Computed values

YCo2Ga3 in P6/mmm
functional: r2SCAN meta-GGA
E_form: -0.41 eV atom⁻¹